DFT results

Within Boltzmann equation in r2SCAN+rVV10, WFeGe in F-43m (temperature: 300) is found to have a direction-averaged lattice thermal conductivity κL at 300 K from dispersion-corrected r2SCAN of 36.1 W m⁻¹ K⁻¹, a minimum over directions of the lattice thermal conductivity κl at 300 K from r2SCAN Boltzmann transport of 36.13 W m⁻¹ K⁻¹, a κL,max/κL,min at 300 K (r2SCAN, BTE) of 1.00, a mean relative phonon linewidth at 300 K (BTE, r2SCAN) of 0.41 % and a Wigner coherence term as a fraction of the total lattice thermal conductivity at 300 K (r2SCAN, Boltzmann transport) of 0.13 %. Be3SiSb2Te2 in P-4m2 (temperature: 300) was studied in Boltzmann equation in r2SCAN+rVV10, where its direction-averaged lattice thermal conductivity κL at 300 K from dispersion-corrected r2SCAN equals 58.0 W m⁻¹ K⁻¹, its minimum over directions of the lattice thermal conductivity κl at 300 K from r2SCAN Boltzmann transport equals 44.39 W m⁻¹ K⁻¹, its κL,max/κL,min at 300 K (r2SCAN, BTE) equals 1.46, its mean relative phonon linewidth at 300 K (BTE, r2SCAN) equals 0.22 % and its Wigner coherence term as a fraction of the total lattice thermal conductivity at 300 K (r2SCAN, Boltzmann transport) equals 0.06 %. Within Boltzmann equation in r2SCAN+rVV10, Ba₂CaSb₂ in Pnma (temperature: 300) is found to have a direction-averaged lattice thermal conductivity κL at 300 K from dispersion-corrected r2SCAN of 0.52 W m⁻¹ K⁻¹, a minimum over directions of the lattice thermal conductivity κl at 300 K from r2SCAN Boltzmann transport of 0.38 W m⁻¹ K⁻¹, a κL,max/κL,min at 300 K (r2SCAN, BTE) of 1.80, a mean relative phonon linewidth at 300 K (BTE, r2SCAN) of 3.90 % and a Wigner coherence term as a fraction of the total lattice thermal conductivity at 300 K (r2SCAN, Boltzmann transport) of 27.00 %. Within Boltzmann equation in r2SCAN+rVV10, KLiCdTe₂ in I4̄m2 (temperature: 300) is found to have a direction-averaged lattice thermal conductivity κL at 300 K from dispersion-corrected r2SCAN of 0.93 W m⁻¹ K⁻¹, a minimum over directions of the lattice thermal conductivity κl at 300 K from r2SCAN Boltzmann transport of 0.66 W m⁻¹ K⁻¹, a κL,max/κL,min at 300 K (r2SCAN, BTE) of 1.60, a mean relative phonon linewidth at 300 K (BTE, r2SCAN) of 5.00 % and a Wigner coherence term as a fraction of the total lattice thermal conductivity at 300 K (r2SCAN, Boltzmann transport) of 7.00 %. 2H-tungsten sulfide selenide (temperature: 300) was studied in Boltzmann equation in r2SCAN+rVV10, where its direction-averaged lattice thermal conductivity κL at 300 K from dispersion-corrected r2SCAN equals 59.5 W m⁻¹ K⁻¹, its minimum over directions of the lattice thermal conductivity κl at 300 K from r2SCAN Boltzmann transport equals 3.24 W m⁻¹ K⁻¹, its κL,max/κL,min at 300 K (r2SCAN, BTE) equals 27.01, its mean relative phonon linewidth at 300 K (BTE, r2SCAN) equals 0.17 % and its Wigner coherence term as a fraction of the total lattice thermal conductivity at 300 K (r2SCAN, Boltzmann transport) equals 0.02 %. Within Boltzmann equation in r2SCAN+rVV10, MgBeSe2 in Pna21 (temperature: 300) is found to have a direction-averaged lattice thermal conductivity κL at 300 K from dispersion-corrected r2SCAN of 14.6 W m⁻¹ K⁻¹, a minimum over directions of the lattice thermal conductivity κl at 300 K from r2SCAN Boltzmann transport of 14.06 W m⁻¹ K⁻¹, a κL,max/κL,min at 300 K (r2SCAN, BTE) of 1.08, a mean relative phonon linewidth at 300 K (BTE, r2SCAN) of 0.61 % and a Wigner coherence term as a fraction of the total lattice thermal conductivity at 300 K (r2SCAN, Boltzmann transport) of 0.82 %. Within Boltzmann equation in r2SCAN+rVV10, Cs2AgIn3Te6 in C2/c (temperature: 300) is found to have a direction-averaged lattice thermal conductivity κL at 300 K from dispersion-corrected r2SCAN of 0.24 W m⁻¹ K⁻¹, a minimum over directions of the lattice thermal conductivity κl at 300 K from r2SCAN Boltzmann transport of 0.21 W m⁻¹ K⁻¹, a κL,max/κL,min at 300 K (r2SCAN, BTE) of 1.23, a mean relative phonon linewidth at 300 K (BTE, r2SCAN) of 6.87 % and a Wigner coherence term as a fraction of the total lattice thermal conductivity at 300 K (r2SCAN, Boltzmann transport) of 59.72 %.